Computed values

Ti3FePd2Al3 (space group P-62m) by r2SCAN -> quadrupole coupling size (Al) 2.39 MHz, highest NQR line (Al) 0.718 MHz
C11H14ClN3O (space group P21) by r2SCAN+rVV10 -> quadrupole coupling size (Cl) 6.62 MHz, highest NQR line (Cl) 3.43 MHz
RbLiCeBr6 (space group P-31c) by r2SCAN+rVV10 -> quadrupole coupling size (Br) 58.3 MHz, highest NQR line (Br) 30.4 MHz
CaPdZn2Ge (space group Imm2) by r2SCAN -> quadrupole coupling size (Pd) 30.9 MHz, highest NQR line (Pd) 8.99 MHz, field gradient Vzz (Ge) 4.62 ×10²¹ V/m², field gradient's asymmetry (Ge) 0.00, quadrupole coupling size (Ge) 21.9 MHz, highest NQR line (Ge) 3.65 MHz
CsK3Zn4Cl12 (space group R32) by r2SCAN+rVV10 -> quadrupole coupling size (K) 0.192 MHz, highest NQR line (K) 0.111 MHz
Ti2AuAl2 (space group P4/mbm) by r2SCAN -> quadrupole coupling size (Al) 4.24 MHz, highest NQR line (Al) 1.25 MHz
CrBr2F2 (space group Cmmm) by r2SCAN+U+rVV10 -> quadrupole coupling size (Br) 339 MHz, highest NQR line (Br) 190 MHz, field gradient Vzz (F) -9.11 ×10²¹ V/m², field gradient's asymmetry (F) 0.64
Sr2ZnSn3 (space group P63/mmc) by r2SCAN -> quadrupole coupling size (Zn) 27.8 MHz, highest NQR line (Zn) 8.34 MHz
GdPdIn2 (space group Cmcm) by r2SCAN -> quadrupole coupling size (Pd) 63.2 MHz, highest NQR line (Pd) 18.9 MHz, field gradient Vzz (In) 7.67 ×10²¹ V/m², field gradient's asymmetry (In) 0.11, quadrupole coupling size (In) 143 MHz, highest NQR line (In) 23.8 MHz
Ca2MnO3(PO4) (space group Cm) by r2SCAN+U -> quadrupole coupling size (Mn) 19.3 MHz, highest NQR line (Mn) 5.63 MHz, field gradient Vzz (P) 4.31 ×10²¹ V/m², field gradient's asymmetry (P) 0.13
Tl3Re2NBr10 (space group I4/mmm) by r2SCAN+rVV10 -> quadrupole coupling size (N) 2.68 MHz, highest NQR line (N) 2.01 MHz
CsSb(AsO4)2 (space group P-3) by r2SCAN -> quadrupole coupling size (Sb) 12.3 MHz, highest NQR line (Sb) 3.68 MHz, field gradient Vzz (As) -13.0 ×10²¹ V/m², field gradient's asymmetry (As) 0.00, quadrupole coupling size (As) 97.6 MHz, highest NQR line (As) 48.8 MHz
K2Cu2HgBr6 (space group C2/m) by r2SCAN+rVV10 -> quadrupole coupling size (Cu) 50.3 MHz, highest NQR line (Cu) 25.2 MHz
La3Ru2Pd2Ge4 (space group Immm) by r2SCAN -> quadrupole coupling size (Pd) 258 MHz, highest NQR line (Pd) 77.4 MHz
Ca2PdAl6 (space group P-3m1) by r2SCAN -> quadrupole coupling size (Pd) 34.7 MHz, highest NQR line (Pd) 10.4 MHz, field gradient Vzz (Al) -1.47 ×10²¹ V/m², field gradient's asymmetry (Al) 0.38, quadrupole coupling size (Al) 5.20 MHz, highest NQR line (Al) 1.52 MHz
SrCaCoF7 (space group Pnma) by r2SCAN+U -> quadrupole coupling size (Ca) 1.66 MHz, highest NQR line (Ca) 0.352 MHz, field gradient Vzz (Co) 19.8 ×10²¹ V/m², field gradient's asymmetry (Co) 0.04, quadrupole coupling size (Co) 201 MHz, highest NQR line (Co) 43.1 MHz